Computed values

With DFT-PBEsol, we obtain for Ta2CrMn2Co (C2/m) a unit cell volume of 152.7 Å³ and a number of formula units Z of 2.

With DFT-r2SCAN, we obtain for CuLaP (P6$_{3}$/mmc, #194) a unit cell volume of 120.1 Å³ and a number of atoms in the cell of 6.

Calculations on LiBO$_{2}$ (lithium metaborate) (P2$_{1}$/c, #14) with DFT-PBE yield a unit cell volume of 157.9 Å³ and a number of atoms in the cell of 16.

With HSEsol, we obtain for WRbCsO$_{4}$ (Pnma, #62) a unit cell volume (Z = 4) of 598.1 Å³ and a volume per atom of 21.36 Å³.